Calculated properties

| Compound | Space group | Functional | Remark | Result |
|---|---|---|---|---|
| calcium gallium aluminum oxide Ca4Ga7AlO16 | #4 | r²SCAN | - | total magnetization 0.00 μB per formula unit |
| Nb-Ag compound Nb3Ag5 | #65 | r²SCAN | the magnetic order is undecided | magnetic moment 0.00 μB per formula unit |